Simulation summary

compound; symmetry; case; theory; O vacancy's donor level below the conduction-band bottom [eV]
Ba2Sr2HfZr3O12; P21; O vacancy; r2SCAN, against HSE06's band edges; 0.65